Simulation summary

Crystal	Symmetry	Case	Functional	Remark	Result
Ar₂CrF₁₀	R3̄m, #166	-	r2SCAN+rVV10	-	formation energy per atom -1.03 eV/atom
bcc Li(100)/α-V₂C(110)	-	-	r2SCAN+rVV10	-	interface separation energy 2.42 J m⁻²; minimum interfacial distance 2.00 Å; V_CPD -1.53 eV
LiRu2B2	P4/mbm	-	r2SCAN	-	B–B nearest-neighbor distance 1.93 Å; d_NN(Ru–B) 2.22 Å; d_NN(Li–B) 2.31 Å
AgCuAl2O4	P-6m2	-	r2SCAN + spin-orbit coupling	The undoped crystal's own electrons and holes change the coefficient by 10 μV/K or more up to 10¹⁸ per cm³ at 900 K, and the second set's often at heavier doping and lower temperature too. Those values hang on the gap, and on giving electrons and holes the same relaxation time. r2SCAN usually makes a gap too narrow. HSE06 gives these bands a gap of 2.34 eV	undoped electrical conductivity over relaxation time at 900 K 0.0069 ×10¹⁸ per Ω m s
calcium silver telluride CaAg₂Te₂	P3̄m1, #164	-	r2SCAN + spin-orbit coupling	-	undoped Seebeck coefficient α at 900 K (scattering rate ∝ DOS) -690 μV/K
fcc Ag(111)/trigonal SrMg₂Bi₂(0001) interface	-	-	r2SCAN+rVV10 with HSE06 band edges	this method failed a lab check: a barrier's change between two metals on one substrate	Schottky barrier to the conduction band 0.453 eV
CoNi2	Pm	-	r2SCAN	-	single-crystal elastic constant C44 59.4 GPa; single-crystal elastic constant C55 69.1 GPa; single-crystal elastic constant C66 90.9 GPa; single-crystal elastic constant C15 -22.3 GPa; single-crystal elastic constant C25 27.6 GPa; single-crystal elastic constant C35 1.0 GPa
gadolinium monosilicide	Pnma, #62	(001) slab, GdSi termination above GdSi	r2SCAN	-	sphere-integrated magnetisation of the outermost gadolinium atoms 7.13 μ_B